Calculated properties

formula & symmetry & method & result \\
\hline
WSi$_2$Ru & Fm$\bar{3}$m & PET-OMAD-S (machine-learned potential) & unit cell volume (Z = 4) 210.8 Å³; volume per atom 13.18 Å³ \\
GdTeBr & Pmmn & DFT (r2SCAN) & unit cell volume 223.1 Å³; number of formula units Z 2 \\
Cu$_2$FI & P3m1 & DFT (PBEsol) & unit cell volume (4 atoms) 73.96 Å³; volume per atom 18.49 Å³ \\
Na$_3$TeO$_4$Cl & P$\bar{4}$3m & DFT (r2SCAN) & unit cell volume 158.9 Å³; number of formula units Z 1; volume per atom 17.66 Å³ \\
BaHg$_2$CTe & P3m1 & vdW-DF-C09 & unit cell volume 127.8 Å³; number of formula units Z 1 \\
ordered Hf$_{0.75}$Zr$_{0.25}$O$_2$ & P$\bar{4}$m2 & DFT (LDA) & unit cell volume (12 atoms) 127.3 Å³ \\
Rh$_7$Pt$_2$ & P$\bar{3}$1m & rev-vdW-DF2 & unit cell volume 127.5 Å³; number of formula units Z 1 \\
Zn$_2$Hg$_2$SeTe$_3$ & Cm & DFT (r2SCAN) & unit cell volume 489.0 Å³; number of atoms in the cell 16 \\
NaLiSe & F-43m & r2SCAN+D3(BJ) & unit cell volume 262.0 Å³; number of formula units Z 4 \\
ordered ZnTe$_{0.5}$Se$_{0.5}$ & P$\bar{4}$m2 & PBEsol+D3(BJ) & unit cell volume 99.48 Å³; number of atoms in the cell 4; volume per atom 24.87 Å³ \\
Zr$_{10}$AlCd$_6$Sn & P$\bar{3}$1m & SevenNet-l3i5 (machine-learned potential) & unit cell volume 395.6 Å³; number of formula units Z 1 \\
BeZnSi$_2$SbP$_3$ & P1 & hybrid DFT (HSE06) & unit cell volume 156.6 Å³; number of atoms in the cell 8 \\